DFT results

According to r2SCAN+rVV10, LaAlO3 [P3m1] has a unit cell volume of 66.19 Å³, a number of formula units Z of 1 and a volume per atom of 13.24 Å³.
At the PET-MAD-S 1.6 (machine-learned potential) level, Ag2HgGeSe2Te2 [P1, triclinic] shows a volume of the unit cell (16 atoms) of 477.9 Å³ and a volume per atom of 29.87 Å³.
According to r2SCAN, RbPdRu2O8 [C2/m, monoclinic] has a conventional cell volume (24 atoms) of 380.9 Å³.
According to PET-OMat-S (machine-learned potential), Ba2ZnS3 [Pnma] has a volume of the unit cell of 660.7 Å³ and a number of formula units Z of 4.
At the r2SCAN level, Lu17MnAl6O36 [P1, triclinic] shows a unit cell volume (60 atoms) of 735.0 Å³.
At the LDA level, Ag2HgGeS2Te2 [Fmm2] shows a volume of the unit cell (Z = 4) of 833.3 Å³ and a volume per atom of 26.04 Å³.
According to r2SCAN, VMn5Al2Si10 [C2, monoclinic] has a unit cell volume of 424.4 Å³, a number of formula units Z of 2 and a volume per atom of 11.79 Å³.
According to r2SCAN+D4, Cd(NH3)F2 [Cm, monoclinic] has a volume of the conventional unit cell of 140.1 Å³, a number of formula units Z of 2 and a volume per atom of 10.01 Å³.
According to r2SCAN, Sc4CoNi2 [I4/mmm, tetragonal] has a unit cell volume (Z = 2) of 238.6 Å³.
At the r2SCAN level, Ni5PtSi3 [Amm2, orthorhombic] shows a unit cell volume of 211.3 Å³, a number of formula units Z of 2 and a volume per atom of 11.74 Å³.
According to PBE, CsCl-type LiAg [Pm-3m, cubic] has a unit cell volume of 32.30 Å³ and a number of atoms in the cell of 2.
According to PBE+D3(BJ), SnGeF8 [C2/m, monoclinic] (remark: doubtful) has a unit cell volume (20 atoms) of 262.8 Å³ and a volume per atom of 13.14 Å³.
At the PET-OMAD-S (machine-learned potential) level, HfPd4Al3 [R-3m, rhombohedral] shows a unit cell volume (hexagonal axes) of 362.5 Å³ and a number of atoms in the cell of 24.
At the r2SCAN level, WS3 [Pm-3m, cubic] shows a cell volume (4 atoms) of 101.0 Å³.
According to r2SCAN+U, Ac2CoInO6 [C2/m, monoclinic] has a volume of the conventional unit cell (Z = 2) of 259.6 Å³.
According to PET-MAD-S 1.6 (machine-learned potential), Ca2Mg3In2 [P-1, triclinic] has a unit cell volume (7 atoms) of 189.7 Å³ and a volume per atom of 27.09 Å³.